Simulation summary

Task: estimate the r2SCAN+rVV10 with HSE06 band edges result for Pnma Ca2GeO4(010) on Pnma CaTiO3(010).
Answer: valence band step from CaTiO3 to Ca2GeO4 0.35 eV and conduction band step from CaTiO3 to Ca2GeO4 1.88 eV